Calculated properties

Calculations on monoclinic Hg2SO4 [P2/c, monoclinic] with vdW-DF2 yield a formation energy from the elements of -0.9 eV atom⁻¹. Measurements on it find a formation enthalpy of -741.7 kJ/mol (298 K).
Calculations on triclinic Ca2LaYMg2Ta2O12 [P1, triclinic] with r2SCAN meta-GGA yield a formation energy from the elements of -3.4 eV atom⁻¹.
Calculations on orthorhombic EuTmCuS3 [Cmcm, orthorhombic] with r2SCAN meta-GGA yield a formation energy from the elements of -1.9 eV atom⁻¹.
Calculations on hexagonal ScSi2 [P6/mmm, hexagonal] with r2SCAN meta-GGA yield a formation energy from the elements of -0.4 eV atom⁻¹.